{"compound": "B2 IrAl", "space_group": "#221", "system": "at 2 GPa", "method": "AM05", "mean Fermi velocity [10⁵ m/s]": 4.031, "Drude plasma energy (mean over directions) [eV]": 4.353, "resistivity times mean free path, ρλ (mean over directions) [10⁻¹⁶ Ω m²]": 23.37}
{"compound": "Ti2CuAl", "space_group": "P4/mmm", "method": "r2SCAN", "remark": "doubtful", "mean Fermi velocity [10⁵ m/s]": 2.577}
{"compound": "L12 PdCu3", "space_group": "#221", "system": "-0.8% biaxial strain in the (001) plane", "method": "r2SCAN", "remark": "doubtful", "mean Fermi velocity [10⁵ m/s]": 7.358}
{"compound": "Li3Ag", "space_group": "#139", "method": "PBEsol", "remark": "doubtful", "mean Fermi velocity [10⁵ m/s]": 7.651}
{"compound": "BaGe", "space_group": "#63", "method": "PBEsol", "remark": "doubtful", "mean Fermi velocity [10⁵ m/s]": 3.185}
{"compound": "TiGe", "space_group": "P63/mmc", "method": "r2SCAN", "remark": "doubtful", "mean Fermi velocity [10⁵ m/s]": 2.903}
{"compound": "Al3Ag", "space_group": "P4/mmm", "method": "PBEsol", "remark": "doubtful", "mean Fermi velocity [10⁵ m/s]": 9.437}
{"compound": "SnPb", "space_group": "#225", "method": "LAK", "remark": "doubtful", "mean Fermi velocity [10⁵ m/s]": 13.76}
{"compound": "CsCl-type MgPd", "method": "PBEsol", "remark": "doubtful", "mean Fermi velocity [10⁵ m/s]": 6.105}
{"compound": "AuCu3-type ScGa3", "method": "LDA", "remark": "doubtful", "mean Fermi velocity [10⁵ m/s]": 6.116}
{"compound": "ordered W0.25Mo0.75", "space_group": "#123", "method": "PBEsol", "mean Fermi velocity [10⁵ m/s]": 4.876, "shear modulus (Hill average) [GPa]": 132.9, "Young's modulus (Hill average) [GPa]": 346.2, "elastic constant C11 [GPa]": 507.4, "elastic constant C12 [GPa]": 185.3, "elastic constant C13 [GPa]": 184.6}
{"compound": "L12 YIn3", "system": "at 6 GPa", "method": "r2SCAN", "remark": "doubtful", "mean Fermi velocity [10⁵ m/s]": 6.963}